At the r2SCAN level, Ru4ZnAl5 (P4/mmm) shows a computed energy band gap of 0.0 eV.

According to r²SCAN shifted to the HSE06 gap, MgSb2O4 (P42/mbc) has a refractive index n (λ → ∞) of 2.05, an electronic dielectric constant of 4.19, an optical constant n at 589 nm of 2.12, a birefringence in the long-wavelength limit of 0.049, a double refraction for 589 nm light of 0.063 and a ν<sub>d</sub> of 18.

According to r²SCAN+rVV10 with HSE06 band edges, the cubic Y<sub>3</sub>Al<sub>5</sub>O<sub>12</sub>(110)/orthorhombic ScAlN<sub>2</sub>(010) [wurtzite (10-10)] interface has a barrier height for holes going from the film to the substrate of -1.86 eV and a barrier height for electrons going from the substrate to the film of 0.17 eV.

According to TASK, silver(I) selenide (Ag<sub>2</sub>Se) (Pnma, No. 62) has a computed TASK band gap indirectness (E<sub>dir</sub> − E<sub>g</sub>) of 0.06 eV.

According to HSE06 + SOC, electron carriers in Ba<sub>2</sub>Cu<sub>2</sub>HfSe<sub>5</sub> (C2/m, No. 12) has a peak relaxation-time-normalized power factor at 600 K of 16 ×10¹⁰ W/(m K² s).

According to r2SCAN, Fe<sub>4</sub>HfV (F-43m, No. 216) has an unsigned on-site spin magnetic moment (Hf, w/ SOC) of 0.42 μB, an unsigned on-site spin magnetic moment (V, w/ SOC) of 2.24 μB, an unsigned on-site spin magnetic moment (Fe, w/ SOC) of 2.45 μB and a net spin magnetic moment including spin–orbit interaction of 6.15 μB per formula unit.

According to HSE06, CsFe2Cl8 (C2/m) has a maximum absolute site-projected moment within Fe spheres of 3.85 μB and a maximum absolute site-projected moment within Cl spheres of 0.15 μB.

At the r2SCAN level, CFe<sub>2</sub>SiTh (Cmcm, No. 63) shows a D<sub>calc</sub> of 8.57 g cm⁻³, an energy relative to competing phases of -34 meV per atom, a cohesive energy E<sub>c</sub> of 5.94 eV per atom and a Fermi-level density of states of 0.14 per eV per atom.

According to r²SCAN+U+rVV10, Fe<sub>2</sub>N<sub>4</sub>O<sub>13</sub> (1 0 -1) (C2/c, No. 15) has a surface energy of 0.2 J/m².

According to HSE06, GeS2 (P3121) (+1.5% biaxial strain in the (0001) plane, other dimensions held) has a computed minimum vertical band gap of 3.034 eV, an E(ε) − E(0) of 2.023 meV per atom and an average in-plane stress (tensile positive) of 0.883 GPa.

According to r2SCAN, AlNi<sub>8</sub>Zr<sub>3</sub> (R3m, No. 160) has a shortest Ni–Ni bond length of 2.39 Å, a NN Ni–Al separation of 2.68 Å and a NN Zr–Ni separation of 2.72 Å.

According to r²SCAN+rVV10, NiP<sub>2</sub>S<sub>6</sub> (C2, No. 5) has a shear modulus of elasticity of 17.5 GPa, a modulus of elasticity of 44.0 GPa, a ν of 0.26, a D<sub>calc</sub> of 2.89 g cm⁻³, a bulk modulus −V(∂P/∂V) of 25.0 GPa and a universal anisotropy index A^U of 6.3.

According to BEEF-vdW, MgAlGaO4 (Imma) has an average volume per atom of 10 Å³/atom.

At the HSE06 level, rock-salt ZrN (Fm-3m) (+4.5% shear strain between [001] and [110]) shows an electronic density of states near the Fermi level (within about 0.2 eV) of 0.270 states/eV per atom, an average v<sub>F</sub> of 11.96 10⁵ m/s and a shearing stress (τ) of 5.757 GPa.

According to r²SCAN + SOC, holes in BaSrCaMgSi2O8 (P3m1) has a peak relaxation-time-normalized power factor at 300 K of 22 ×10¹⁰ W/(m K² s), a peak relaxation-time-normalized power factor at 600 K of 31 ×10¹⁰ W/(m K² s) and a peak relaxation-time-normalized power factor at 900 K of 35 ×10¹⁰ W/(m K² s).

At the HISS level, O substituting for N (site 2 of 6) in HfZrTi4N6 (P3m1) (1 in 24) shows an electronic density of states near the Fermi level (within about 0.4 eV) of 0.293 states/eV per atom.